[r2SCAN] Be4Hg2Zn2Te5Se3 [Cm, No. 8]: unit cell volume = 798.4 Å³, number of formula units Z = 2, volume per atom = 24.95 Å³
[PBEsol] OsAlO4 [P2_1/c, No. 14] (remark: doubtful): unit cell volume = 118.4 Å³, number of formula units Z = 2
[r2SCAN+rVV10] AuTlBr4 [C2/m, No. 12]: cell volume = 388.8 Å³, number of formula units Z = 2, volume per atom = 32.40 Å³
[r2SCAN] ZrPd6Bi [P4/mmm, No. 123]: cell volume = 133.0 Å³, number of atoms in the cell = 8, volume per atom = 16.63 Å³
[r2SCAN] 211 MAX phase Ti2AlC: unit cell volume = 110.9 Å³, number of atoms in the cell = 8
[MACE-MPA-0 (machine-learned potential)] Pt4Pd6LiAg [I4/mmm, No. 139]: unit cell volume (24 atoms) = 372.1 Å³
[r2SCAN] MoFeB [Pnma, No. 62]: unit-cell volume (12 atoms) = 126.0 Å³
[r2SCAN+rVV10] LiBa2LaTe4 [P2/m, No. 10]: unit-cell volume = 300.2 Å³, number of atoms in the cell = 8, volume per atom = 37.52 Å³
[optB88-vdW] body-centered cubic lithium: unit-cell volume (2 atoms) = 39.51 Å³
[r2SCAN] AuGaBr4 [C222_1, No. 20]: volume of the conventional unit cell = 878.4 Å³, number of formula units Z = 4
[r2SCAN] YInSn2 [P4/mmm]: conventional cell volume = 101.9 Å³, number of atoms in the cell = 4
[r2SCAN] Ca2Sn2AsP [P4mm]: volume of the conventional unit cell (6 atoms) = 158.6 Å³, volume per atom = 26.43 Å³
[r2SCAN+rVV10] CeNb2Sb4 [Cmmm, No. 65]: unit cell volume (Z = 2) = 375.3 Å³
[PBEsol] δ-niobium nitride: unit-cell volume (8 atoms) = 84.88 Å³
[PBEsol] TiMoC [P3m1]: unit cell volume = 36.91 Å³, number of atoms in the cell = 3
[LDA] Na3In [Fm-3m]: conventional cell volume = 427.4 Å³, number of formula units Z = 4, volume per atom = 26.71 Å³
[HSE06] Au2CdO4 [I41/a]: unit-cell volume = 358.4 Å³, number of atoms in the cell = 28
[SevenNet-0+D3(BJ) (machine-learned potential)] InGaSSe [R3m]: cell volume (hexagonal axes) = 306.0 Å³, number of formula units Z = 3, volume per atom = 25.50 Å³
[r2SCAN] Na2ZrSiO5 [P21/c]: cell volume = 903.6 Å³, number of formula units Z = 8
[rigid-ion Morse (force field)] Sn3GeO8 [Cmmm]: cell volume V = 270.7 Å³, number of formula units Z = 2
[r2SCAN] TiTaGe4 [F222]: unit cell volume (24 atoms) = 385.0 Å³
[TPSS] RbTl2NbSe4 [I-42m, No. 121]: volume of the unit cell (Z = 2) = 535.7 Å³, volume per atom = 33.48 Å³
[r2SCAN] Pd5SiBi [P4/mmm, No. 123]: unit-cell volume = 114.7 Å³, number of atoms in the cell = 7, volume per atom = 16.39 Å³
[r2SCAN] InAlS2 [I-42d, No. 122]: volume of the conventional unit cell (16 atoms) = 397.1 Å³, volume per atom = 24.82 Å³
[rVV10] NbOIBr [P1, No. 1]: unit cell volume (Z = 2) = 206.5 Å³, volume per atom = 25.81 Å³
[PET-OMat-S (machine-learned potential)] Na2Mg2AsSb [P4mm, No. 99]: unit cell volume = 154.0 Å³, number of formula units Z = 1
[PBEsol] BaMg2P2 [P-3m1]: volume of the conventional unit cell = 122.9 Å³, number of atoms in the cell = 5
[OFR2] ScHfO2 [P6_3/mmc, No. 194]: unit cell volume (Z = 2) = 89.44 Å³, volume per atom = 11.18 Å³
[r2SCAN+rVV10] CsPrS2 [R-3m, No. 166]: unit cell volume (hexagonal axes) = 377.0 Å³, number of formula units Z = 3, volume per atom = 31.42 Å³
[PET-OMat-S (machine-learned potential)] Au3In3N2Bi2 [P4mm, No. 99]: cell volume = 221.7 Å³, number of formula units Z = 1
[r2SCAN] TaB [Cmcm]: unit cell volume = 89.84 Å³, number of formula units Z = 4
[PET-OMat-S (machine-learned potential)] ZnCu2Al2Te6 [P1]: volume of the unit cell (11 atoms) = 322.5 Å³